DFT results

Crystal; Symmetry; Functional; Remark; Result
KS2Cl7; P-1; r²SCAN; -; magnetic moment 0.00 μB/formula unit
SrAg2F8; I422; r²SCAN; -; net moment 0.00 μB/formula unit
LiPbCl3; Pnma, No. 62; r²SCAN; -; magnetic moment per formula unit 0.00 μB
TiNbO4; R-3m; SCAN; another spin order may be lower; net magnetic moment 1.00 μB/formula unit
Cs2MnGe3O9; P63/m; PBE+U; -; total spin moment per formula unit 0.00 μB
SmScGe; I4/mmm; HSE06; -; magnetic moment per formula unit 6.01 μB
InGeTe; R-3m, No. 166; rev-vdW-DF2; -; net moment per formula unit 0.00 μB
OsTc3N2; P63/mmc, No. 194; r²SCAN; -; magnetic moment per formula unit 0.00 μB